Crystal	Space group	Theory	Resistivity times mean free path along worst axis [×10⁻¹⁶ Ω m²]
CaMgAl	No. 59	r²SCAN	84.0